First-principles data

Crystal & System & Functional & Remark & Result \\
\hline
amorphous GeO2 & N on O's site & DFT-HSE06 & this method missed its lab check; a learned potential made the glass; often inside a band & std. dev. over sites, vertical level vs. VBM, 0 → +1 0.09 eV \\
amorphous ZnSnO₃ & point defect Oᵢ & DFT-HSE06 & this method missed its lab check; a learned potential made the glass; only 3 of 6 sites gave a value; often inside a band & std. dev. over sites, vertical level vs. VBM, 0 → +1 0.11 eV \\
amorphous TiO₂ & point defect S_Ti & DFT-HSE06 & this method missed its lab check; a learned potential made the glass & std. dev. over sites, vertical level vs. VBM, 0 → +1 0.23 eV \\
amorphous Al2SiO5 & C on O's site & DFT-HSE06 & this method missed its lab check; a learned potential made the glass; HSE06 spreads holes too much in silica; often inside a band & std. dev. over sites, vertical level vs. VBM, +1 → +2 0.28 eV \\
amorphous Al₂O₃ & point defect Cᵢ & DFT-HSE06 & this method missed its lab check; a learned potential made the glass; often inside a band & std. dev. over sites, vertical level vs. VBM, 0 → -1 0.45 eV; std. dev. over sites, vertical level vs. VBM, -1 → -2 0.49 eV \\
amorphous In₂O₃ & point defect Sb_In & DFT-HSE06 & this method missed its lab check; a learned potential made the glass & std. dev. over sites, vertical level vs. VBM, 0 → +1 0.26 eV \\
amorphous HfSiO₄ & point defect Zr_Si & DFT-HSE06 & this method missed its lab check; a learned potential made the glass; only 2 of 6 sites gave a value & std. dev. over sites, vertical level vs. VBM, -1 → 0 0.26 eV \\
amorphous HfO₂ & point defect Nᵢ & DFT-HSE06 & this method missed its lab check; a learned potential made the glass; only 2 of 6 sites gave a value & std. dev. over sites, vertical level vs. VBM, +1 → 0 0.17 eV \\
amorphous SnO₂ & point defect N_O & DFT-HSE06 & this method missed its lab check; a learned potential made the glass; often inside a band & std. dev. over sites, vertical level vs. VBM, 0 → -1 0.09 eV \\
amorphous Zr₂Al₂O₇ & point defect As_Al & DFT-HSE06 & this method missed its lab check; a learned potential made the glass; only 3 of 6 sites gave a value & std. dev. over sites, vertical level vs. VBM, +2 → +1 0.15 eV \\
amorphous La2O3 & interstitial Ag & DFT-HSE06 & this method missed its lab check; a learned potential made the glass; only 2 of 5 sites gave a value & std. dev. over sites, vertical level vs. VBM, +1 → +2 0.02 eV; std. dev. over sites, vertical level vs. VBM, +1 → 0 0.20 eV \\
amorphous Al₃NO₃ & point defect V_Al & DFT-HSE06 & this method missed its lab check in oxides; a learned potential made the glass & std. dev. over sites, vertical level vs. VBM, -1 → -2 0.44 eV; std. dev. over sites, vertical level vs. VBM, -2 → -1 0.30 eV; std. dev. over sites, vertical level vs. VBM, -2 → -3 0.45 eV; std. dev. over sites, vertical level vs. VBM, -3 → -2 0.28 eV \\